monoclinic ordered Ga0.125Al0.875P0.25As0.75 in Pm, monoclinic, biaxial ε_∥ = -2%, (100) plane
functional: PET-MAD-S 1.6+D3(BJ) (machine-learned potential)
elastic strain energy: 7.258 meV atom⁻¹
⟨σ_∥⟩ (tension positive): -2.731 GPa

monoclinic AlB3N4 in Cm, monoclinic, [100] axis strained by +1.6%, remaining dimensions unchanged
functional: rev-vdW-DF2
elastic strain energy: 1.265 meV atom⁻¹
uniaxial stress (tension positive): 2.994 GPa

rhombohedral ordered Cd0.6Zn0.4Te in R3m, rhombohedral, +1.5% [11-20] uniaxial strain
functional: r2SCAN
elastic strain energy: 1.036 meV atom⁻¹
uniaxial stress (tension positive): 0.678 GPa

tetragonal ordered Ca3Sn0.5Si0.5O in P4/mmm, tetragonal, biaxial ε_∥ = -1.2%, (110) plane
functional: SOGGA11
elastic strain energy: 2.861 meV atom⁻¹
⟨σ_∥⟩ (tension positive): -1.355 GPa

tetragonal In3Sb2As in I4/mmm, tetragonal, -0.8% [110] uniaxial strain
functional: PET-OMat-S (machine-learned potential)
elastic strain energy: 0.546 meV atom⁻¹
uniaxial stress (tension positive): -0.805 GPa

tetragonal V2Ru4ZnSi in P4/nmm, tetragonal, biaxial ε_∥ = +3%, (100) plane
functional: MACE-MPA-0 (machine-learned potential)
elastic strain energy: 27.17 meV atom⁻¹
⟨σ_∥⟩ (tension positive): 9.960 GPa

γ-TeO2, +1.5% shear deformation between [010] and [001]
functional: optB88-vdW
remark: doubtful: it relaxed to a cell whose proportions differ from the given one's by over 8%
elastic strain energy: 0.563 meV atom⁻¹
shear component of the stress tensor: 0.765 GPa

triclinic C18H18Cl2N2O2 in P-1, triclinic, biaxial ε_∥ = -3%, (010) plane
functional: rVV10
elastic strain energy: 1.188 meV atom⁻¹
⟨σ_∥⟩ (tension positive): -0.674 GPa

Al3PSb2 in P3m1, -0.8% uniaxial strain along [0001]
functional: r2SCAN
elastic strain energy: 0.624 meV atom⁻¹
uniaxial stress (tension positive): -0.947 GPa

rhombohedral In2S3 in R-3c, rhombohedral, ε_biax = +1% in the (10-10) plane, all other strains zero
functional: PBEsol
elastic strain energy: 2.315 meV atom⁻¹
⟨σ_∥⟩ (tension positive): 1.651 GPa

tetragonal CsNaOsO4 in I-4, tetragonal, +2% [001] uniaxial strain
functional: PBEsol
elastic strain energy: 0.355 meV atom⁻¹
uniaxial stress (tension positive): 0.333 GPa

In2Ga3P4Sb in R3m, -4.5% uniaxial strain along [11-20]
functional: r2SCAN
elastic strain energy: 16.98 meV atom⁻¹
uniaxial stress (tension positive): -5.097 GPa

rhombohedral ordered In0.75Ga0.25Se0.75S0.25 in R3m, rhombohedral, +4.5% shear deformation between [1-100] and [0001]
functional: optB86b-vdW
elastic strain energy: 1.384 meV atom⁻¹
shear component of the stress tensor: 0.310 GPa

monoclinic MgBeCd4Se2Te4 in C2, monoclinic, -1% [010] uniaxial strain
functional: PBEsol
elastic strain energy: 0.236 meV atom⁻¹
uniaxial stress (tension positive): -0.254 GPa

Zn5S4Te in P3m1, -3% uniaxial strain along [1-100], other dimensions held
functional: r2SCAN
elastic strain energy: 7.139 meV atom⁻¹
uniaxial stress (tension positive): -3.645 GPa

Ba3CaTe4 in Cmmm, -2% biaxial strain in the (001) plane
functional: mBEEF
elastic strain energy: 6.690 meV atom⁻¹
⟨σ_∥⟩ (tension positive): -1.275 GPa

rhombohedral BeCd2ZnTe4 in R3m, rhombohedral, biaxial ε_∥ = +3%, (0001) plane
functional: MS0
elastic strain energy: 13.83 meV atom⁻¹
⟨σ_∥⟩ (tension positive): 2.367 GPa

orthorhombic ordered Mg0.2Zn0.8O in Immm, orthorhombic, biaxial ε_∥ = +2%, (001) plane
functional: r2SCAN
elastic strain energy: 8.094 meV atom⁻¹
⟨σ_∥⟩ (tension positive): 6.589 GPa

monoclinic Zn6S5Te in Cm, monoclinic, [010] axis strained by +2%, remaining dimensions unchanged
functional: r²SCAN+D4
elastic strain energy: 3.211 meV atom⁻¹
uniaxial stress (tension positive): 2.439 GPa

tetragonal MgLiCuSnS4 in I-4, tetragonal, biaxial ε_∥ = +3%, (001) plane
functional: SevenNet-l3i5 (machine-learned potential)
elastic strain energy: 6.438 meV atom⁻¹
⟨σ_∥⟩ (tension positive): 1.540 GPa

monoclinic InGaAlN3 in Cm, monoclinic, biaxial ε_∥ = -0.8%, (010) plane
functional: r2SCAN
elastic strain energy: 2.052 meV atom⁻¹
⟨σ_∥⟩ (tension positive): -3.156 GPa

Mg2NiAl in P63/mmc, +1.5% uniaxial strain along [1-100]
functional: EAM (force field)
elastic strain energy: 0.375 meV atom⁻¹
uniaxial stress (tension positive): 0.416 GPa

monoclinic KTlCu4Nb2S8 in Pm, monoclinic, biaxial ε_∥ = -2%, (100) plane
functional: PBEsol
elastic strain energy: 2.786 meV atom⁻¹
⟨σ_∥⟩ (tension positive): -1.054 GPa

tetragonal Ga3NAs2 in I-4m2, tetragonal, ε_biax = +1.6% in the (001) plane, all other strains zero
functional: PBEsol
elastic strain energy: 5.874 meV atom⁻¹
⟨σ_∥⟩ (tension positive): 3.138 GPa